compound, symmetry, theory, unit-cell volume (Z = 2) [Å³]
Ni2Ge, P63/mmc, DFT-PBEsol, 68.56